| crystal | space group | theory | result |
|---|---|---|---|
| Hf3 N1 Zn1 | Pm-3m | HISS+SOC | unit cell volume 83.28 Å³; number of atoms in the cell 5; volume per atom 16.66 Å³ |
| Cs2HgGeSe4 | I-4 | DFT (LDA) | unit cell volume (Z = 2) 509.9 Å³; volume per atom 31.87 Å³ |
| Fe1 Ni3 | Cmmm | DFT (r2SCAN) | unit cell volume 260.9 Å³; number of formula units Z 6 |
| MoSi2-type AlAu2 | I4/mmm | MS-PBEl | unit cell volume 96.90 Å³; number of atoms in the cell 6; volume per atom 16.15 Å³ |
| BaMg4Si3 | P4/mmm | DFT (PBEsol) | unit cell volume (8 atoms) 178.9 Å³; volume per atom 22.36 Å³ |
| Zr4GaCo | I422 | r2SCAN+rVV10 | unit cell volume (12 atoms) 228.0 Å³ |
| Nb1 O4 Sc1 | P2_1 | MACE-MPA-0 (machine-learned potential) | unit cell volume 136.0 Å³; number of atoms in the cell 12; volume per atom 11.33 Å³ |
| Bi1 Cu2 La1 O4 | P-3m1 | DFT (r2SCAN) | unit cell volume 141.6 Å³; number of formula units Z 1; volume per atom 17.70 Å³ |
| Cu8AlGe | P21 | DFT (r2SCAN) | unit cell volume (20 atoms) 245.0 Å³ |
| LaNi4Pb | F-43m | r2SCAN+rVV10 | unit cell volume (24 atoms) 371.8 Å³ |
| Cu1 S6 Ti3 | P-31m | DFT (r2SCAN) | unit cell volume 176.5 Å³; number of atoms in the cell 10 |
| corundum-type In2O3 | - | DFT (r2SCAN) | unit cell volume (hexagonal axes) 384.8 Å³; number of atoms in the cell 30 |
| Mg2La2Sb2O | I4/mmm | DFT (PBEsol) | unit cell volume (Z = 2) 319.7 Å³ |
| AlYO3 | P3m1 | DFT (PBEsol) | unit cell volume 59.08 Å³; number of atoms in the cell 5; volume per atom 11.82 Å³ |
| α-CsPbI3 | - | DFT (r2SCAN) | unit cell volume (5 atoms) 255.9 Å³; volume per atom 51.19 Å³ |
| EuCd2P2 | P-3m1 | vdW-DF3-opt2 | unit cell volume 112.8 Å³; number of formula units Z 1 |